First-principles data

1. antiperovskite OSnSr3, O hopping between interstitial positions, path: the easiest: r2SCAN+rVV10 on a learned potential's paths migration energy ΔEm 0.32 eV
2. tetragonal Ni2O4Zn (space group I41/a, No. 88): HSE06 optical dielectric constant 6.17, n 2.48, birefringence Δn 0.108, reflectance R (hν < Eg) 0.181, αel 10.4 Å³ per formula unit
3. hexagonal Ge2Pd6Sb (10-10) surface (space group P-62m, No. 189), film 6.2 angstroms in thickness: optB88-vdW electron work function 4.48 eV
4. tetragonal Al4Mn5Ti (space group P4/mmm, No. 123): r²SCAN Ti atomic magnetic moment μ(Ti) -1.06 μB
5. hexagonal CuGeSe7Y3 (space group P63, No. 173): r²SCAN electric field gradient Vzz at Y -5.06 ×10²¹ V/m², η of the EFG at Y 0.62, electric field gradient Vzz at Cu 7.95 ×10²¹ V/m², η of the EFG at Cu 0.00, modulus of the copper nuclear quadrupole coupling e²Qq/h 42.3 MHz, max. NQR freq. (Cu) 21.2 MHz
6. cubic As3Ga4Sb (space group P-43m, No. 215), start: r²SCAN: G0W0@r2SCAN minimum direct gap from r²SCAN-based G₀W₀ 0.90 eV, direct QP gap minus fundamental QP gap (G_0W_0 from r2SCAN) 0.00 eV; vs experiment: GaAs0.75Sb0.25 (alloy, F-43m): band gap = 1.08 eV (film, 300 K, photoemission)
7. tetragonal CrPd (space group P4/mmm, No. 123): PBEsol K_MCA (> 0 for an easy axis) 0.473 MJ/m³, orbital moment of the most magnetic element -0.008 μB, Hill-averaged Poisson ratio 0.228, longitudinal acoustic velocity (polycrystalline average) 5.268 km s⁻¹, polycrystalline shear wave velocity 3.127 km s⁻¹, Debye temperature ΘD from the average sound velocity 434.0 K
8. trigonal AgLuTe2 (space group P3m1, No. 156): r2SCANh static dielectric constant 14.4